DFT results

CaRhGeSi2 [I4mm]; r²SCAN; energy above hull: 73 meV/atom; cohesive energy: 4.77 eV/atom; states at Fermi level: 0.37 per eV per atom; unenhanced Sommerfeld coefficient: 4.40 mJ/(mol K²); density: 5.07 g/cm³
Ca4MgAg [P4/mmm]; r²SCAN; energy above hull: 38 meV/atom; cohesive energy: 2.27 eV/atom; states at Fermi level: 0.91 per eV per atom; unenhanced Sommerfeld coefficient: 12.90 mJ/(mol K²); density: 2.46 g/cm³
BaMg2V2O8 [R-3]; r²SCAN; isochoric heat capacity (50 K): 36 J/(mol K); isochoric heat capacity (100 K): 99 J/(mol K); isochoric heat capacity (200 K): 188 J/(mol K); isochoric heat capacity (298 K): 238 J/(mol K); isochoric heat capacity (600 K): 295 J/(mol K); isochoric heat capacity (1000 K): 312 J/(mol K)
TiRuGa [I4mm]; r²SCAN; energy above hull: 75 meV/atom; cohesive energy: 5.19 eV/atom; states at Fermi level: 0.33 per eV per atom; unenhanced Sommerfeld coefficient: 2.37 mJ/(mol K²); density: 8.31 g/cm³
Zn4Ga4Al [I4/mmm]; r²SCAN; energy above hull: 95 meV/atom; cohesive energy: 2.22 eV/atom; states at Fermi level: 0.33 per eV per atom; unenhanced Sommerfeld coefficient: 6.93 mJ/(mol K²); density: 6.60 g/cm³
CuZnMnSnSe4 [I-4]; r2SCAN+rVV10; vibrational entropy (50 K): 59.2 J/(mol K); vibrational entropy (100 K): 137.6 J/(mol K); vibrational entropy (200 K): 252.0 J/(mol K); vibrational entropy (298 K): 327.2 J/(mol K); vibrational entropy (600 K): 463.2 J/(mol K); vibrational entropy (1000 K): 564.8 J/(mol K)
W2CoNiSi2 [R-3m]; PBEsol+DMFT; electronic heat capacity coefficient γ: 11.640 mJ/(mol K²)
Ba6Rh2PtAg [R3]; r²SCAN; energy above hull: 77 meV/atom; cohesive energy: 3.47 eV/atom; states at Fermi level: 0.71 per eV per atom; unenhanced Sommerfeld coefficient: 16.7 mJ/(mol K²); density: 5.64 g/cm³; formation energy with spin-orbit coupling: -0.288 eV/atom
HfMo2N2 [Immm]; PBEsol+DMFT; electronic heat capacity coefficient γ: 6.920 mJ/(mol K²)
Ag5NpS5 [C2/m]; r²SCAN; energy above hull: 48 meV/atom; cohesive energy: 3.60 eV/atom; states at Fermi level: 0.26 per eV per atom; unenhanced Sommerfeld coefficient: 6.7 mJ/(mol K²); density: 6.65 g/cm³; formation energy with spin-orbit coupling: -0.552 eV/atom
MnPd6Au2 [C2/m]; r²SCAN; energy above hull: 3 meV/atom; cohesive energy: 4.07 eV/atom; states at Fermi level: 0.64 per eV per atom; unenhanced Sommerfeld coefficient: 13.59 mJ/(mol K²); density: 12.97 g/cm³; formation energy with spin-orbit coupling: -0.224 eV/atom
MgAsS3 [C2/m]; r2SCAN+rVV10; vibrational entropy (50 K): 10.5 J/(mol K); vibrational entropy (100 K): 38.5 J/(mol K); vibrational entropy (200 K): 93.5 J/(mol K); vibrational entropy (298 K): 135.0 J/(mol K); vibrational entropy (600 K): 216.5 J/(mol K); vibrational entropy (1000 K): 279.0 J/(mol K)
La3Ni2Sn4 [C2/m]; r²SCAN; energy above hull: 32 meV/atom; cohesive energy: 4.50 eV/atom; states at Fermi level: 0.68 per eV per atom; unenhanced Sommerfeld coefficient: 14.49 mJ/(mol K²); density: 7.33 g/cm³; formation energy with spin-orbit coupling: -0.710 eV/atom
orthorhombic copper germanium selenide (Cu2GeSe3) [Imm2]; r²SCAN; energy above hull: 12 meV/atom; cohesive energy: 3.50 eV/atom; states at Fermi level: 0.12 per eV per atom; unenhanced Sommerfeld coefficient: 1.68 mJ/(mol K²); density: 5.60 g/cm³; vs experimental value: density 5.65 g/cm³
FePtSbO6 [P-31c]; r2SCAN+U; isochoric heat capacity (50 K): 18.0 J/(mol K); isochoric heat capacity (100 K): 56.7 J/(mol K); isochoric heat capacity (200 K): 122.4 J/(mol K); isochoric heat capacity (298 K): 162.9 J/(mol K); isochoric heat capacity (600 K): 205.2 J/(mol K); isochoric heat capacity (1000 K): 216.9 J/(mol K)
Mg3Pt12Sn [P4/mmm]; r²SCAN; energy above hull: 2 meV/atom; cohesive energy: 5.35 eV/atom; states at Fermi level: 0.79 per eV per atom; unenhanced Sommerfeld coefficient: 29.9 mJ/(mol K²); density: 17.03 g/cm³; formation energy with spin-orbit coupling: -0.535 eV/atom
TiNbZn [C2/m]; r²SCAN; energy above hull: 74 meV/atom; cohesive energy: 4.30 eV/atom; states at Fermi level: 0.64 per eV per atom; unenhanced Sommerfeld coefficient: 4.50 mJ/(mol K²); density: 6.96 g/cm³
TiIrSi [P-6m2]; PBEsol+DMFT; electronic heat capacity coefficient γ: 6.690 mJ/(mol K²)
NiMn2O6 [P-31m]; r2SCAN+U; isochoric heat capacity (50 K): 12.6 J/(mol K); isochoric heat capacity (100 K): 53.1 J/(mol K); isochoric heat capacity (200 K): 125.1 J/(mol K); isochoric heat capacity (298 K): 165.6 J/(mol K); isochoric heat capacity (600 K): 207.0 J/(mol K); isochoric heat capacity (1000 K): 217.8 J/(mol K)
CoSn3F3 [Im-3], element: Sn; r2SCAN+rVV10, harmonic, at constant volume; harmonic heat capacity at 298 K by r2SCAN: 162.4 J/(mol K)
alpha-sodium manganese dioxide (NaMnO2) [C2/m]; r2SCAN+U; vibrational entropy (50 K): 2.4 J/(mol K); vibrational entropy (100 K): 14.8 J/(mol K); vibrational entropy (200 K): 47.2 J/(mol K); vibrational entropy (298 K): 75.6 J/(mol K); vibrational entropy (600 K): 136.8 J/(mol K); vibrational entropy (1000 K): 185.6 J/(mol K)
BaAlSi [P-6m2]; r²SCAN; energy above hull: 0.0 meV/atom; cohesive energy: 3.90 eV/atom; states at Fermi level: 0.46 per eV per atom; unenhanced Sommerfeld coefficient: 3.24 mJ/(mol K²); density: 3.82 g/cm³
Mg6GaAl [Amm2]; r²SCAN; energy above hull: 66 meV/atom; cohesive energy: 2.09 eV/atom; states at Fermi level: 0.41 per eV per atom; unenhanced Sommerfeld coefficient: 7.76 mJ/(mol K²); density: 2.44 g/cm³
BaMg2LaFe [P4/mmm], biaxially strained by +2% in the (001) plane; PBEsol+DMFT; electronic heat capacity coefficient γ: 13.555 mJ/(mol K²)